With PBEsol, with HSE06's band energies, we obtain for TlLaSe₂ (space group No. 166) (carriers: holes) a mobility of holes along the most favourable axis, computed using full matrix elements of 110 cm²/(V s), a μp in the basal plane of a uniaxial (tetragonal, trigonal or hexagonal) crystal of 85 cm²/(V s), a c-axis hole mobility (tetragonal, trigonal or hexagonal crystal) of 110 cm²/(V s), a weighted hole mobility μ(m*_DOS/me)^(3/2) of 17 cm²/(V s), a hole momentum relaxation time of 18 fs and an abs(S) at nh = 10¹⁸ cm⁻³ (same model) of 340 μV K⁻¹. Calculations on Ba₂Hf₂Si₃O₁₂ (space group No. 19) with HSE yield a calculated VBM–CBM gap of 6.47 eV. With r2SCAN+U+rVV10, we obtain for O3-NiO₂ (600 K) a phonon thermal conductivity (κph) of 120 W m-1 K-1, a lattice thermal conductivity without isotope scattering of 130 W m-1 K-1, a lattice thermal conductivity κL for 100 nm grains of 66 W m-1 K-1, a thermal diffusivity due to phonons of 31 mm²/s, a volumetric heat capacity at constant volume of 3.78 MJ/(m³ K) and a heat-capacity-weighted mean anharmonic linewidth relative to frequency (%) of 0.47. Calculations on Y₅Cu₂Te (space group No. 140) with r²SCAN (remark: metallic, and in good metals electrons carry most of the heat) yield a Pugh's ductility index (B/G) of 2.19, a speed of sound (longitudinal) of 4.13 km/s, a transverse elastic wave velocity vt of 2.20 km/s, a vm of 2.46 km/s, a ΘD of 249 K and a minimum lattice thermal conductivity of 0.55 W m-1 K-1. With r²SCAN, we obtain for SrPdS₂ (space group No. 63) a Sr-site Vzz of -7.56 ×10²¹ V/m², an EFG asymmetry parameter η at the Sr site of 0.98, an abs(CQ) for Sr of 55.7 MHz, a position of the highest-frequency peak in the strontium NQR spectrum of 8.52 MHz, a S-site Vzz of -12.2 ×10²¹ V/m² and an EFG asymmetry parameter η at the S site of 0.17. With GGA-PBEsol, we obtain for Li2Al2SSe3 (space group C2) a me* of 0.41 mₑ. With GW (G0W0@r2SCAN), we obtain for GeAs4Te7 (space group P-3m1) a quasiparticle weight at the valence band maximum of 0.76 and a quasiparticle weight at the conduction band minimum of 0.76. With r2SCAN shifted to the HSE06 gap, we obtain for LaYCu₂O₂S₂ (space group No. 99) a refractive index for 589 nm light polarised normal to the c axis of 2.71 and a refractive index at 589 nm for light polarized along c of 2.54. With r2SCAN + spin-orbit coupling, we obtain for conduction-band electrons in AgOCN (space group No. 11) a S (600 K, doping 1e+18 cm⁻³) of -688 μV K⁻¹, a S (600 K, doping 1e+19 cm⁻³) of -490 μV K⁻¹, a S (600 K, doping 1e+20 cm⁻³) of -297 μV K⁻¹ and a S (600 K, doping 1e+21 cm⁻³) of -131 μV K⁻¹. Calculations on Y₈CAs₃S₃ (space group No. 166) with r²SCAN yield an Y 4d contribution to N(EF) in states per eV per Y atom of 0.62, a C 2p contribution to N(EF) in states per eV per C atom of 0.038, an As 4s contribution to N(EF) in states per eV per As atom of 0.003, an As 4p contribution to N(EF) in states per eV per As atom of 0.093 and a S 3p contribution to N(EF) in states per eV per S atom of 0.060. Calculations on the (11-20) surface of Mn4AlSnC2 (space group P-6m2) (7.3 Å film) with PBEsol+DMFT (remark: not the ground state) yield a long-time d-shell moment in the paramagnet (maximum over sites) of 2.692 μB and a max. instantaneous d moment of 3.054 μB. With GGA-PBEsol, we obtain for Mn₆SiGe₂ (space group No. 189) a lowest q = 0 optical phonon frequency ν_opt (minus sign if imaginary) of 130.4 cm⁻¹. With r²SCAN, we obtain for SrNbF₇ (space group No. 11) a second-order elastic constant C44 of 32.4 GPa, a second-order elastic constant C55 of 38.3 GPa, a second-order elastic constant C66 of 27.8 GPa, a second-order elastic constant C15 of -4.9 GPa, a second-order elastic constant C25 of -0.9 GPa and a second-order elastic constant C35 of 14.1 GPa. With r²SCAN, we obtain for BaNbN2 (space group P4/nmm) a magnetization M of 0.00 μ_B/atom. With r²SCAN, we obtain for V₅Zn₂Ga₂ (space group No. 12) an abs(CQ) for Ga of 11.6 MHz and a position of the highest-frequency peak in the gallium NQR spectrum of 5.81 MHz. Calculations on β-Ga2Se3 (space group Cc) with r²SCAN (remark: signs depend on the cell's orientation) yield a piezo constant e31 of 0.03 C/m², a piezo constant e32 of 0.07 C/m², a piezo constant e33 of -0.11 C/m² and a piezo constant e35 of 0.00 C/m².